First-principles data

Compound, Space group, Method, Volume of the unit cell (Z = 4) [Å³]
Sc₄W₂In₃C₃, "C2/c, #15", r²SCAN, 795.4